Formula, Symmetry, System, Functional, Remark, Result
Al3AsSb2, P-4m2, -, PET-OMAD-S (machine-learned potential), without LO-TO splitting, highest-frequency Γ mode without LO–TO splitting 345 cm⁻¹
CuAu-ordered GaAlAs2, P-4m2, -, r2SCAN + SOC, -, undoped conductivity σ along lattice vector a divided by scattering time τ at 900 K 0.0016 ×10¹⁸ per Ω m s; intrinsic electrical conductivity in the c direction divided by the relaxation time at 900 K 0.0014 ×10¹⁸ per Ω m s
Ti3Mo2Si2C7, R3m, -0.75% biaxial strain in the (0001) plane, HSE06, -, "total energy per atom referenced to zero strain 1.662 meV atom⁻¹; average in-plane normal stress (+ tensile, − compressive) -3.007 GPa"
TiAlN2 (001) [rock salt (100)]/WC (10-10) interface, -, -, r2SCAN+rVV10, -, work per unit area to separate the interface into two free surfaces 4.64 J/m²; shortest nearest-neighbor distance across the interface 2.26 Å; work function difference (TiAlN2 minus WC) -3.77 eV
Cs3BSe3O12, P2_1/c, -, r2SCAN, -, CBM effective mass 1.10 m₀
In2Ti2O7, C2/m, "interstitial H, in the growth that favours it most", r2SCAN with HSE06 band edges, -, defect formation enthalpy with the Fermi energy at midgap 0.09 eV
monoclinic HfO2, P21/c, Ca on Hf's site next to Lu on Hf's site, HSE06, the host may rearrange around Ca_Hf–Lu_Hf(+2); the host may rearrange around Ca_Hf(0), binding energy Eb (positive = bound) for Fermi level at the host's own trapped hole's level 1.02 eV
AgAsSe, Pnma, -, r2SCAN, -, elastic shear modulus 11 GPa; Young's modulus 29.6 GPa
Mg5Pt2, Ibam, -, r2SCAN, -, interband ε2 at 3 eV 7.3; interband ε2 at 5 eV 3.3
BaYAuS3, Cmcm, "sulfur vacancy (V_{S}), 8f lattice site located at 0, 0.37, 0.55", HSE06, "further charges may be stable; By its imaginary polar vibration the perfect crystal would distort at 0 K, and these numbers are for the undistorted form", charge-state transition level (+2/0) referenced to the VBM 0.74 eV; charge-state transition level (+2/0) under the CBM 1.74 eV
RbVO(P2O7), P2_1/c, -, r2SCAN, -, me* along a 3.6 m₀
zinc-blende GaP, F-43m, "Ga on P's site, in the growth that favours it most", r2SCAN with HSE06 band edges, -, "defect formation energy ΔHD,q (q = +2, EF = EV) 1.42 eV; defect formation energy ΔHD,q (q = +1, EF = EV) 1.47 eV; defect formation energy ΔHD,q (q = 0, EF = EV) 1.94 eV; defect formation energy ΔHD,q (q = -1, EF = EV) 2.79 eV; defect formation energy ΔHD,q (q = -2, EF = EV) 4.19 eV"
Cu3Au-type VIr3, -, -, vdW-DF-C09, -, density of states N(E) averaged over approximately EF ± 0.2 eV 0.544 states/eV per atom; average band velocity magnitude at EF 4.790 10⁵ m/s
CsRbAg2Se2, P4mm, -, r2SCAN+D3(BJ), -, V/N 29 Å³ per atom
VCo3In2, P4/mmm, -, r2SCAN, -, ΔHf 0.0 eV per atom
ZnNi2WO6, R3, -, r2SCAN+U, -, bulk/shear modulus ratio 2.36; compressional wave velocity 5.17 km s⁻¹; shear wave velocity 2.69 km s⁻¹; average sound velocity 3.01 km s⁻¹; Debye temp. 408 K; minimum phonon thermal conductivity 1.2 W/m-K